Simulation summary

Mg3CdTe4 (space group P-43m, #215), Cd_{Te} center / hybrid DFT (HSE06) (remark: further charges may be stable) / ZPL (h⁺ capture at q = +1): 1.59 eV / E_rel (h⁺ capture at q = +1): 0.74 eV / emission peak energy for radiative hole capture in charge state +1: 0.85 eV / free-to-bound emission linewidth at 300 K (hole capture in charge state +1): 0.47 eV
magnesium orthogermanate (Mg2GeO4) (space group Fd-3m, #227), V_{O} center / r2SCAN with HSE06 band edges (remark: further charges may be stable) / zero-phonon line for electron capture in charge state +1: 2.67 eV
Ca2Ge7O16 (space group P-4b2, #117), V_{O} center, Wyckoff 8i, at 0.0 0.38 0.25 in direct coordinates / r2SCAN with HSE06 band edges (remark: further charges may be stable) / zero-phonon line for electron capture in charge state +1: 2.61 eV / Franck-Condon shift d_FC for capture of an electron by a center of charge +1: 1.38 eV / avg. phonon energy (e⁻ capture at q = +1): 53 meV / lower limit on the Huang–Rhys factor for electron capture by a center of charge +1: 26.3 / classical barrier for nonradiative electron capture in the +1 charge state: 0.27 eV / PL peak position for radiative electron capture by the +1 charge state: 1.23 eV
MgZn4O5 (space group P3m1, #156), N_{O} center, 1b position, fractional coordinates 1/3, 2/3, 0.42 / r2SCAN with HSE06 band edges / ZPL (h⁺ capture at q = -1): 1.61 eV
Cu2AlBSe4 (space group I-4, #82), vanadium substituting for Cu, crystallographic site 2a located at 0, 0, 0 / r2SCAN with HSE06 band edges / ZPL (h⁺ capture at q = 0): 1.64 eV / E_rel (h⁺ capture at q = 0): 0.18 eV / mean energy of the phonons coupled to hole capture by a centre of charge 0: 30 meV / lower bound on the HR factor for hole capture at charge 0: 6.2 / classical activation barrier to radiationless hole capture at a centre of charge 0: 2.91 eV / emission peak energy for radiative hole capture in charge state 0: 1.46 eV
Zr2Pt2GaSb (space group I-42d, #122), N_{Sb} center / r2SCAN with HSE06 band edges / ZPL (h⁺ capture at q = -1): 0.78 eV / E_rel (h⁺ capture at q = -1): 0.08 eV / emission peak energy for radiative hole capture in charge state -1: 0.70 eV / free-to-bound emission linewidth at 300 K (hole capture in charge state -1): 0.15 eV
strontium orthogermanate (Sr2GeO4) (space group Pna21, #33), Al_{Ge} center, crystallographic site 4a located at 0.24, 0.72, 0.49 / r2SCAN with HSE06 band edges / zero-phonon line for electron capture in charge state 0: 4.03 eV / Franck-Condon shift d_FC for capture of an electron by a center of charge 0: 1.38 eV / avg. phonon energy (e⁻ capture at q = 0): 53 meV / lower limit on the Huang–Rhys factor for electron capture by a center of charge 0: 26.2 / classical barrier for nonradiative electron capture in the 0 charge state: 1.27 eV / PL peak position for radiative electron capture by the 0 charge state: 2.65 eV
C16H6O8Pb2 (space group C2/m, #12), F_{O} center, Wyckoff position 8j (0.2, 0.19, 0.79) / r2SCAN+rVV10 with HSE06 band edges / ZPL (h⁺ capture at q = 0): 2.29 eV / E_rel (h⁺ capture at q = 0): 0.50 eV / mean energy of the phonons coupled to hole capture by a centre of charge 0: 122 meV / classical activation barrier to radiationless hole capture at a centre of charge 0: 1.58 eV / emission peak energy for radiative hole capture in charge state 0: 1.79 eV / free-to-bound emission linewidth at 300 K (hole capture in charge state 0): 0.59 eV
SrVO2(SeO3)F (space group Pbca, #61), F_{i} center / r2SCAN with HSE06 band edges / ZPL (h⁺ capture at q = -1): 2.66 eV / E_rel (h⁺ capture at q = -1): 1.66 eV / emission peak energy for radiative hole capture in charge state -1: 1.00 eV / free-to-bound emission linewidth at 300 K (hole capture in charge state -1): 0.75 eV
La2Ag2O2TeSe (space group P4mm, #99), V_{Te} center / r2SCAN with HSE06 band edges / zero-phonon line for electron capture in charge state +1: 1.46 eV / Franck-Condon shift d_FC for capture of an electron by a center of charge +1: 0.44 eV / avg. phonon energy (e⁻ capture at q = +1): 14 meV / lower limit on the Huang–Rhys factor for electron capture by a center of charge +1: 30.8 / classical barrier for nonradiative electron capture in the +1 charge state: 0.58 eV / PL peak position for radiative electron capture by the +1 charge state: 1.01 eV
Ag2B2SeS3 (space group C2), F on Se's site / r2SCAN with HSE06 band edges / ZPL (h⁺ capture at q = 0): 1.46 eV / E_rel (h⁺ capture at q = 0): 0.52 eV / mean energy of the phonons coupled to hole capture by a centre of charge 0: 32 meV / classical activation barrier to radiationless hole capture at a centre of charge 0: 0.41 eV / emission peak energy for radiative hole capture in charge state 0: 0.93 eV / free-to-bound emission linewidth at 300 K (hole capture in charge state 0): 0.41 eV
SrCuScSe3 (space group P21/m, #11), Zr_{Sc} center / r2SCAN with HSE06 band edges / ZPL (h⁺ capture at q = 0): 1.10 eV / E_rel (h⁺ capture at q = 0): 0.27 eV / mean energy of the phonons coupled to hole capture by a centre of charge 0: 25 meV / lower bound on the HR factor for hole capture at charge 0: 10.9 / classical activation barrier to radiationless hole capture at a centre of charge 0: 0.64 eV / emission peak energy for radiative hole capture in charge state 0: 0.83 eV
Al2Ge2O7 (space group C2/c, #15), Ga_{Ge} center / r2SCAN with HSE06 band edges / zero-phonon line for electron capture in charge state 0: 3.97 eV / Franck-Condon shift d_FC for capture of an electron by a center of charge 0: 1.23 eV / avg. phonon energy (e⁻ capture at q = 0): 69 meV / lower limit on the Huang–Rhys factor for electron capture by a center of charge 0: 17.9 / classical barrier for nonradiative electron capture in the 0 charge state: 1.51 eV / PL peak position for radiative electron capture by the 0 charge state: 2.73 eV
cubic yttrium oxide (space group Ia-3, #206), Pd_{i} center / r2SCAN with HSE06 band edges (remark: further charges may be stable) / ZPL (h⁺ capture at q = 0): 2.87 eV / E_rel (h⁺ capture at q = 0): 1.74 eV / emission peak energy for radiative hole capture in charge state 0: 1.13 eV / free-to-bound emission linewidth at 300 K (hole capture in charge state 0): 0.75 eV
Pr2MoB2O9 (space group P-1, #2), Zr_{Pr} center, Wyckoff 2i, at 0.34 0.29 0.95 in direct coordinates / r2SCAN with HSE06 band edges (remark: further charges may be stable) / ZPL (h⁺ capture at q = 0): 3.32 eV / E_rel (h⁺ capture at q = 0): 1.17 eV / mean energy of the phonons coupled to hole capture by a centre of charge 0: 73 meV / classical activation barrier to radiationless hole capture at a centre of charge 0: 0.99 eV / emission peak energy for radiative hole capture in charge state 0: 2.15 eV / free-to-bound emission linewidth at 300 K (hole capture in charge state 0): 0.73 eV
YAB (YAB), Al_{Y} center / r2SCAN with HSE06 band edges / ZPL (h⁺ capture at q = -1): 6.12 eV / E_rel (h⁺ capture at q = -1): 1.86 eV / mean energy of the phonons coupled to hole capture by a centre of charge -1: 65 meV / lower bound on the HR factor for hole capture at charge -1: 28.5 / classical activation barrier to radiationless hole capture at a centre of charge -1: 2.44 eV / emission peak energy for radiative hole capture in charge state -1: 4.26 eV
LaInS3 (space group Pnma, #62), In_{S} center, on the 4c site with fractional coordinates (0.35, 0.25, 0.51) / r2SCAN with HSE06 band edges (remark: further charges may be stable) / ZPL (h⁺ capture at q = +2): 1.09 eV / E_rel (h⁺ capture at q = +2): 0.42 eV / mean energy of the phonons coupled to hole capture by a centre of charge +2: 21 meV / lower bound on the HR factor for hole capture at charge +2: 19.5 / classical activation barrier to radiationless hole capture at a centre of charge +2: 0.27 eV / emission peak energy for radiative hole capture in charge state +2: 0.68 eV
MgZnO2 (space group Pmc21), Li on Zn's site / DD-RSH-CAM (remark: further charges may be stable) / zero-phonon line for electron capture in charge state 0: 3.28 eV / Franck-Condon shift d_FC for capture of an electron by a center of charge 0: 1.44 eV / avg. phonon energy (e⁻ capture at q = 0): 52 meV / lower limit on the Huang–Rhys factor for electron capture by a center of charge 0: 27.8 / classical barrier for nonradiative electron capture in the 0 charge state: 0.59 eV / PL peak position for radiative electron capture by the 0 charge state: 1.84 eV
Bi12SnO20 (space group I23), Pb on Bi's site / r2SCAN with HSE06 band edges / zero-phonon line for electron capture in charge state 0: 2.63 eV / Franck-Condon shift d_FC for capture of an electron by a center of charge 0: 0.83 eV / avg. phonon energy (e⁻ capture at q = 0): 47 meV / lower limit on the Huang–Rhys factor for electron capture by a center of charge 0: 17.6 / classical barrier for nonradiative electron capture in the 0 charge state: 0.97 eV / PL peak position for radiative electron capture by the 0 charge state: 1.80 eV
barium hexafluoroplumbate (BaPbF6) (space group R-3, #148), Pb_{Ba} center / r2SCAN with HSE06 band edges (remark: further charges may be stable) / zero-phonon line for electron capture in charge state +2: 3.50 eV / Franck-Condon shift d_FC for capture of an electron by a center of charge +2: 1.72 eV / avg. phonon energy (e⁻ capture at q = +2): 37 meV / lower limit on the Huang–Rhys factor for electron capture by a center of charge +2: 46.4 / classical barrier for nonradiative electron capture in the +2 charge state: 0.46 eV / PL peak position for radiative electron capture by the +2 charge state: 1.77 eV
CaZnOS (space group P63mc), S vacancy / r2SCAN with HSE06 band edges / zero-phonon line for electron capture in charge state +2: 2.10 eV / Franck-Condon shift d_FC for capture of an electron by a center of charge +2: 0.98 eV / avg. phonon energy (e⁻ capture at q = +2): 29 meV / lower limit on the Huang–Rhys factor for electron capture by a center of charge +2: 33.4 / classical barrier for nonradiative electron capture in the +2 charge state: 0.32 eV / PL peak position for radiative electron capture by the +2 charge state: 1.12 eV
Ca2Ti3O8 (space group C2/m), Nb on Ti's site, site 4h at 0 0.27 0.5 / r2SCAN with HSE06 band edges (remark: further charges may be stable) / ZPL (h⁺ capture at q = 0): 3.62 eV / E_rel (h⁺ capture at q = 0): 0.97 eV / mean energy of the phonons coupled to hole capture by a centre of charge 0: 68 meV / lower bound on the HR factor for hole capture at charge 0: 14.4 / classical activation barrier to radiationless hole capture at a centre of charge 0: 1.79 eV / emission peak energy for radiative hole capture in charge state 0: 2.64 eV
tetragonal strontium magnesium tungstate, V_{Mg} center / r2SCAN with HSE06 band edges (remark: further charges may be stable) / zero-phonon line for electron capture in charge state +2: 3.15 eV / Franck-Condon shift d_FC for capture of an electron by a center of charge +2: 3.22 eV
Si2(CN2)N2 (space group Aea2, #41), In_{C} center / DD-RSH-CAM (remark: further charges may be stable) / zero-phonon line for electron capture in charge state 0: 4.39 eV / avg. phonon energy (e⁻ capture at q = 0): 82 meV / PL peak position for radiative electron capture by the 0 charge state: 3.39 eV